Calculated properties

At the DFT (r2SCAN) level, rock-salt LaS (space group Fm-3m) shows a density of states N(E) averaged over approximately EF ± 0.2 eV of 0.551 states/eV per atom, an average vF of 7.276 10⁵ m/s, a polarization-averaged intraband plasma energy of 5.830 eV and a ρ0λ averaged over transport directions of 11.28 10⁻¹⁶ Ω m².
At the hybrid DFT (HSE06) level, silver copper selenide (space group Cmcm, orthorhombic) shows a calculated electronic band gap of 1.40 eV.
At the DFT (r2SCAN) level, LiSmS2 (space group P6_3mc, hexagonal) shows an atomic volume of 21.8 Å³/atom.
At the PET-OMAD-S (machine-learned potential) level, half-Heusler TiIrSb (space group F-43m) shows a Hill shear modulus of 45.04 GPa, an E_Hill of 124.6 GPa, an elastic stiffness c11 of 228.4 GPa, an elastic stiffness c12 of 152.6 GPa, an elastic stiffness c44 of 50.53 GPa and a Hill-averaged Poisson ratio of 0.383.
At the r2SCAN+U level, MnPtF8 (space group C2, monoclinic) shows a maximum local magnetic moment of 2.40 μ_B, a volume magnetization μ0M of 0.00 T and a ferromagnetic stabilization energy relative to the lowest competing magnetic order of -1 meV per magnetic atom.
At the an optimally tuned hybrid (PBE-based) level, LiNbO3-type lithium metatantalate shows a tuned short-range Hartree–Fock exchange fraction of 25.7 % and a spread of the Wannier function used for tuning of 1.06 Å².
At the phonons alone in PBEsol, at 300 K level, cubic lutetium dihydride shows an electron mean free path at 300 K of 12.0 nm.
At the optB86b-vdW level, BiTaMo2S6 (space group C2/m) shows a theoretical density of 6.39 g cm⁻³, an energy above the lowest-energy combination of other phases of 0 meV atom⁻¹ and a DOS at EF of 0.04 per eV per atom.
At the DFT (r2SCAN) level, Mn2OSe (space group I-42d) shows a maximum local magnetic moment of 3.81 μ_B, a volume magnetization μ0M of 0.00 T and a ferromagnetic stabilization energy relative to the lowest competing magnetic order of -232.5 meV per magnetic atom.
At the r2SCAN+U+rVV10 level, FeOsCl8 (space group Immm, orthorhombic) shows a maximum local magnetic moment of 3.87 μ_B, a volume magnetization μ0M of 0.00 T and a ferromagnetic stabilization energy relative to the lowest competing magnetic order of -140 meV per magnetic atom.
According to DFT (r2SCAN), AlB2N2P (space group I-4m2) has a harmonic average of the effective mass of holes over crystal directions of 0.380 m0.
At the DFT (r2SCAN) level, Lu3MgH4 (space group P4/mmm, tetragonal) shows a theoretical density of 7.98 g cm⁻³, an energy above the lowest-energy combination of other phases of 14 meV atom⁻¹, a cohesive energy of 3.57 eV atom⁻¹ and a DOS at EF of 0.30 per eV per atom.